Simulation summary

Formula & Space group & Method & Result & measured \\
\hline
tetragonal BiCeOS₂ & P4/nmm & DFT-HSE06 & largest sphere-integrated Ce moment magnitude 0.88 μB & - \\
orthorhombic potassium sulphamate (KNH₂SO₃) & Pbcm & r2SCAN shifted to the HSE06 gap & RI at 589 nm (along a) 1.55; refractive index along the b axis at 589 nm 1.53; n (E ∥ c, λ = 589 nm) 1.57 & refractive index 1.487 (at 589 nm, least principal value), refractive index 1.49 (at 589 nm, middle principal value) \\
cubic Au₃Tm₃Sb₄ & I4̄3d & DFT-r2SCAN & antimony electric field gradient (Vzz) -22.9 ×10²¹ V/m²; EFG asymmetry (Sb) 0.00; Sb quadrupolar coupling constant CQ (absolute value) 300 MHz; highest nuclear quadrupole resonance frequency of antimony 90.1 MHz & - \\
tetragonal ZnNi₄Ca₂Ge₃ & P4̄m2 & DFT-r2SCAN & avg. Bader vol. (Ca) 13.0 Å^3; avg. Bader vol. (Ni) 15.6 Å^3; avg. Bader vol. (Zn) 15.0 Å^3; avg. Bader vol. (Ge) 19.2 Å^3 & - \\